Calculated properties

Ga2 S1 Se2 in Cc / r²SCAN+rVV10 / negative of the reaction energy for O₂ uptake 4.86 eV per molecule / O₂ mass uptake (step 1) 9.7 %